When Ba4Ca2NdAgHf8O24 (Pmm2) is calculated with DFT-r2SCAN (remark: 4f moments left out), the magnetic moment per formula unit is 0.00 μB.

We ran DFT-PBE on CaAuSi (Imm2) and found that its magnetic moment is 0.00 μB/formula unit.